{"compound": "HgZn₂SSe₂", "space_group": "No. 8", "method": "Stillinger-Weber (force field)", "volume of the unit cell [Å³]": 281.6, "number of atoms in the cell": 12}
{"compound": "SrHgPI", "space_group": "Pmm2", "method": "MACE-MPA-0 (machine-learned potential)", "volume of the unit cell [Å³]": 144.5, "number of atoms in the cell": 4}
{"compound": "Sb₃O₅F₃", "space_group": "No. 1", "method": "r2SCAN+D4", "volume of the unit cell (Z = 1) [Å³]": 154.9}
{"compound": "MoCu₃", "space_group": "No. 47", "method": "DFT-r2SCAN", "volume of the unit cell [Å³]": 50.64, "number of formula units Z": 1}
{"compound": "Mo₂CSi", "space_group": "No. 187", "method": "PET-MAD-S 1.6 (machine-learned potential)", "volume of the unit cell (4 atoms) [Å³]": 49.76}
{"compound": "PtPI", "space_group": "F-43m", "method": "r2SCAN+rVV10", "volume of the unit cell (48 atoms) [Å³]": 1325, "volume per atom [Å³]": 27.61}
{"compound": "Ti₈BiO₇", "space_group": "No. 65", "method": "MACE-MPA-0 (machine-learned potential)", "volume of the unit cell [Å³]": 407.4, "number of atoms in the cell": 32}
{"compound": "Hf₄Ta₄GeSi₈As₃SeS₃", "space_group": "No. 99", "method": "DFT-r2SCAN", "volume of the unit cell [Å³]": 396.7, "number of atoms in the cell": 24, "volume per atom [Å³]": 16.53}
{"compound": "Ti₃SnO₈", "space_group": "No. 10", "method": "DFT-r2SCAN", "volume of the unit cell (12 atoms) [Å³]": 129.8, "volume per atom [Å³]": 10.82}
{"compound": "WPt₃", "space_group": "No. 139", "method": "SevenNet-l3i5 (machine-learned potential)", "volume of the unit cell (Z = 2) [Å³]": 124.7}
{"compound": "Fe₂CoNi", "space_group": "No. 139", "method": "MEAM (force field)", "remark": "doubtful: it relaxed to a cell whose proportions differ from the given one's by over 8%", "volume of the unit cell [Å³]": 92.25, "number of formula units Z": 2}
{"compound": "aluminum selenide (Al₂Se₃)", "space_group": "No. 109", "method": "HISS", "volume of the unit cell [Å³]": 553.7, "number of formula units Z": 4}
{"compound": "TaPd7", "space_group": "I4/mmm", "method": "DFT-r2SCAN", "volume of the unit cell (16 atoms) [Å³]": 241.4, "volume per atom [Å³]": 15.09}
{"compound": "CsGaAsH", "space_group": "No. 156", "method": "DFT-PBEsol", "volume of the unit cell [Å³]": 95.08, "number of formula units Z": 1}
{"compound": "Cd4La3LuPd8", "space_group": "R-3m", "method": "PET-OMat-S (machine-learned potential)", "volume of the unit cell (hexagonal axes) [Å³]": 1037, "number of formula units Z": 3, "volume per atom [Å³]": 21.60}
{"compound": "tetragonal iron(II) telluride", "method": "r2SCAN+rVV10", "remark": "doubtful", "volume of the unit cell [Å³]": 89.04, "number of atoms in the cell": 4}
{"compound": "Ag₂GeSiS₄", "space_group": "No. 31", "method": "DFT-PBEsol", "volume of the unit cell [Å³]": 335.2, "number of formula units Z": 2, "volume per atom [Å³]": 20.95}
{"compound": "SrPd₂As₂", "space_group": "No. 139", "method": "DFT-PBE", "volume of the unit cell [Å³]": 204.5, "number of atoms in the cell": 10}
{"compound": "Cs2Pt", "space_group": "P63/mmc", "method": "DFT-PBE", "volume of the unit cell [Å³]": 244.0, "number of atoms in the cell": 6}
{"compound": "AgZn₂AlSe₂S₂", "space_group": "No. 42", "method": "DFT-r2SCAN", "volume of the unit cell [Å³]": 702.6, "number of atoms in the cell": 32}
{"compound": "V5S9", "space_group": "C2", "method": "DFT-r2SCAN", "volume of the unit cell [Å³]": 994.0, "number of atoms in the cell": 56, "volume per atom [Å³]": 17.75}
{"compound": "PdPtTe₄", "space_group": "No. 29", "method": "MACE-MPA-0 (machine-learned potential)", "volume of the unit cell (24 atoms) [Å³]": 602.2, "volume per atom [Å³]": 25.09}
{"compound": "Sc₅Mg₄Zr", "space_group": "No. 123", "method": "DFT-r2SCAN", "volume of the unit cell (10 atoms) [Å³]": 234.6}
{"compound": "CdZnSe₂", "space_group": "No. 115", "method": "PBE+D3", "volume of the unit cell [Å³]": 101.3, "number of formula units Z": 1}